hexagonal Pu<sub>3</sub>Br<sub>3</sub>F<sub>5</sub> [#189] was studied in r2SCAN+U, where its EFG V<sub>zz</sub> (Br) equals 13.7 ×10²¹ V/m², its EFG asymmetry (Br) equals 0.06, its Br NQCC (absolute value) equals 102 MHz and its frequency of the uppermost Br NQR line equals 51.2 MHz.
Within r2SCAN+rVV10 with HSE06 band edges, magnesium substituting for aluminum (Mg<sub>Al</sub>) in monoclinic AlICl<sub>6</sub> [#4] (assuming phase equilibrium with the bulk decomposition products) is found to have a midgap formation energy of 0.69 eV.
Within r²SCAN, Y6GaSe3S2 [C2/m] is found to have an Y 4d orbital occupancy per atom of 2.1, a Ga 4s orbital occupancy per atom of 1.2, a centre of gravity of the occupied Ga 4s states with respect to the Fermi energy of -6.41 eV, a Ga 4p orbital occupancy per atom of 2.6, a centre of gravity of the occupied Ga 4p states with respect to the Fermi energy of -1.47 eV and a Se 4p orbital occupancy per atom of 4.6.
the monoclinic Bi<sub>2</sub>In<sub>4</sub>S<sub>9</sub>(001)/orthorhombic Sr<sub>3</sub>P<sub>4</sub>(010) interface was studied in r2SCAN+rVV10, where its work of separation equals 0.87 J m⁻², its shortest distance across the interface equals 2.59 Å and its interface dipole Δ equals 1.28 eV.
Mn2GaN [P63/mmc] was studied in r²SCAN, where its plasma frequency equals 2.93 eV, its v<sub>F</sub>,rms equals 3.16 ×10⁵ m/s, its ρ<sub>0λ</sub> product equals 20.0 ×10⁻¹⁶ Ω m², its min. plasma freq. equals 2.43 eV, its largest principal plasma frequency equals 3.14 eV and its figure of merit ρλ along the optimal transport axis equals 17.8 ×10⁻¹⁶ Ω m².
cubic InCdF<sub>3</sub> [#221] was studied in PBEsol, where its minimum optical phonon frequency ω<sub>min</sub> at the Γ point (imaginary modes negative) equals -92.16 1/cm, its mean high-frequency relative permittivity equals 3.646, its long-wavelength index of refraction (isotropic average) equals 1.909 and its birefringence Δn (n<sub>e</sub> − n<sub>o</sub>) equals 0.000.
Within PBEsol+DMFT, tetragonal Mn<sub>2</sub>Pt<sub>3</sub>Al [#99] (in the Mn<sub>2</sub>Au<sub>3</sub>Al lattice) is found to have a computed bandgap of 0.00 eV.
Within r2SCAN + spin-orbit coupling, cubic ScCoSb [#216] is found to have an orbital moment per Co atom (M ∥ c) of 0.068 Bohr magnetons and a m<sub>orb</sub>(Co) for M ∥ a of 0.058 Bohr magnetons.
Within r²SCAN, Cu2CoGa [F-43m] is found to have an imaginary part of the dielectric constant due to interband transitions at 3 eV of 7.2 and an imaginary part of the dielectric constant due to interband transitions at 5 eV of 8.9.
monoclinic NpBrCl<sub>2</sub> [#9] was studied in r2SCAN+U, where its atomic volume equals 35.2 Å3/atom.
Gallium substituting for silicon complexed with beryllium substituting for silicon (Ga<sub>Si</sub>–Be<sub>Si</sub>) in 4H-SiC was studied in HSE06, where its trap level E<sub>t</sub> − E<sub>v</sub> (0/−) equals 0.32 eV, its trap depth E<sub>c</sub> − E<sub>t</sub> (0/−) equals 2.82 eV, its trap level E<sub>t</sub> − E<sub>v</sub> (−/2−) equals 0.90 eV, its trap depth E<sub>c</sub> − E<sub>t</sub> (−/2−) equals 2.24 eV, its trap level E<sub>t</sub> − E<sub>v</sub> (2−/3−) equals 1.75 eV and its trap depth E<sub>c</sub> − E<sub>t</sub> (2−/3−) equals 1.39 eV.
Within r²SCAN, the (102) surface of AgCuAl2Se4 [I-42m] is found to have a specific surface energy of 0.40 J m⁻².
Within r2SCAN+U+rVV10, TlFeBr3 [Pnma] is found to have a Bader partial charge averaged over Tl sites of 0.70 e, a Bader partial charge averaged over Fe sites of 1.24 e and a Bader partial charge averaged over Br sites of -0.65 e.
Within HSE06 + spin-orbit coupling, electrons as charge carriers in pyrochlore Sn<sub>2</sub>Ta<sub>2</sub>O<sub>7</sub> is found to have a thermopower S with 1e+18 carriers/cm³ at 900 K of -802 μV/K, a thermopower S with 1e+19 carriers/cm³ at 900 K of -604 μV/K, a thermopower S with 1e+20 carriers/cm³ at 900 K of -406 μV/K and a thermopower S with 1e+21 carriers/cm³ at 900 K of -212 μV/K.
The Mössbauer hyperfine parameters of 119Sn in orthorhombic Ba<sub>2</sub>Sn<sub>2</sub>Bi [#65] was studied in r2SCAN+rVV10, where its Sn Mössbauer isomer shift with respect to CaSnO<sub>3</sub> or SnO<sub>2</sub> equals 2.17 mm/s, its quadrupolar splitting for Sn equals 1.19 mm/s, its EFG V<sub>zz</sub> (Sn) equals -14.4 ×10²¹ V/m² and its EFG asymmetry (Sn) equals 0.02.
Within r²SCAN, tetragonal Ba<sub>2</sub>IrAgC [#123] is found to have an EFG V<sub>zz</sub> (Ba) of -25.5 ×10²¹ V/m², an EFG asymmetry (Ba) of 0.11, a Ba NQCC (absolute value) of 146 MHz, a frequency of the uppermost Ba NQR line of 73.0 MHz, an EFG V<sub>zz</sub> (Ag) of -2.21 ×10²¹ V/m² and an EFG asymmetry (Ag) of 0.00.
Within r2SCAN+U, trigonal Mn<sub>2</sub>AlO<sub>6</sub> [#162] is found to have a Bader partial charge averaged over Mn sites of 2.04 e, a Bader partial charge averaged over Al sites of 2.60 e and a Bader partial charge averaged over O sites of -1.11 e.
Within r²SCAN, LaPd3 on AlGaN2(000-1) is found to have an interface energy per unit area of 1.69 J m⁻².
Within r²SCAN, monoclinic La<sub>5</sub>Ni<sub>2</sub>Cu<sub>5</sub> [#12] is found to have a nearest-neighbour Ni–Cu distance of 2.44 Å, a distance between nearest copper atoms of 2.75 Å, a nearest-neighbour La–Cu distance of 2.95 Å and a nearest-neighbour La–Ni distance of 2.99 Å.
Within r²SCAN, cubic Laves phase GdIr<sub>2</sub>(100) (half a layer of Ir termination above Gd) is found to have a specific surface energy of 2.09 J m⁻².
Within r2SCAN+rVV10, rhombohedral Cs<sub>3</sub>Tl<sub>3</sub>CaCl<sub>8</sub> [#166] is found to have an EFG V<sub>zz</sub> (Cs) of -8.50 ×10²¹ V/m², an EFG asymmetry (Cs) of 0.39, a Cs NQCC (absolute value) of 0.705 MHz, a frequency of the uppermost Cs NQR line of 0.149 MHz, an EFG V<sub>zz</sub> (Tl) of 6.20 ×10²¹ V/m² and an EFG asymmetry (Tl) of 0.30.
hexagonal Pt<sub>2</sub>Al<sub>3</sub> [#194] was studied in LDA, where its atomic volume equals 16.7 Å3/atom.
trigonal LaPtCrO<sub>6</sub> [#163] was studied in r2SCAN shifted to the HSE06 gap, where its long-wavelength limit of the optical refractive index n<sub>∞</sub> equals 3.08, its ε<sub>∞</sub> equals 9.50, its refractive index n (λ = 589 nm) equals 1.83, its Δn(λ → ∞) equals 0.756, its Δn(589 nm) equals 0.602 and its direct absorption edge (α = 1 μm⁻¹) equals 1.07 eV.
Within r²SCAN, Zn3Ga2Al2 [P-1] is found to have an Al NQCC (absolute value) of 3.96 MHz and a frequency of the uppermost Al NQR line of 1.08 MHz.
ScTaP [Pnma] (at 600 K) was studied in r²SCAN (remark: metallic, and in good metals electrons carry most of the heat; the lattice part leaves out scattering by electrons, so may be too high), where its a-axis phonon thermal conductivity κ<sub>ph</sub> equals 6.8 W/(m K), its b-direction phonon thermal conductivity k<sub>ph</sub> equals 9.6 W/(m K) and its lattice thermal conductivity along [001] equals 6.6 W/(m K).
Within r²SCAN, MnCoRhAl [F-43m] is found to have a formation energy of -0.57 eV/atom.
monoclinic Sc<sub>6</sub>P<sub>5</sub> [#12] was studied in r²SCAN, where its elastic stiffness C46 equals 15.4 GPa.
orthorhombic CuAlSeS [#24] was studied in r²SCAN, where its bulk modulus (K) equals 79.6 GPa.
monoclinic CoCl<sub>2</sub>·2H<sub>2</sub>O [#12] was studied in r2SCAN+U+rVV10, where its nearest-neighbour O–H distance equals 0.97 Å, its nearest-neighbour Co–O distance equals 2.03 Å and its nearest-neighbour H–Cl distance equals 2.19 Å.
Within r²SCAN, orthorhombic Sc<sub>3</sub>IrC<sub>4</sub> [#71] is found to have a plasma frequency of 3.64 eV, a v<sub>F</sub>,rms of 4.56 ×10⁵ m/s, a ρ<sub>0λ</sub> product of 18.3 ×10⁻¹⁶ Ω m², a min. plasma freq. of 1.61 eV, a largest principal plasma frequency of 4.65 eV and a figure of merit ρλ along the optimal transport axis of 10.4 ×10⁻¹⁶ Ω m².
orthorhombic WRh [#51] (under biaxial strain of +2.4% in the (010) plane, other dimensions fixed) was studied in PBEsol, where its minimum optical phonon frequency ω<sub>min</sub> at the Γ point (imaginary modes negative) equals 71.55 1/cm.
Within r²SCAN, hexagonal Sc<sub>10</sub>Ga<sub>3</sub>As<sub>3</sub> [#189] is found to have a net magnetic moment μ of 0.07 μB per atom.